DFT results

1. monoclinic PaBiY2O8 [P2/m, #10]: DFT (r2SCAN) electrons per atom (filled shells, Y 4d) 1.1, band centre from the valence band top (filled shells, Y 4d) -2.56 eV, electrons per atom (filled shells, Bi 6s) 1.2, band centre from the valence band top (filled shells, Bi 6s) -8.94 eV, electrons per atom (filled shells, Bi 6p) 1.1, band centre from the valence band top (filled shells, Bi 6p) -4.07 eV
2. monoclinic PtCuSr3O6 [C2/c, #15], 600 K: DFT (r2SCAN) median free path (heat carriers) 14 nm, median speed (heat carriers) 2.7 km/s, median lifetime (heat carriers) 4.6 ps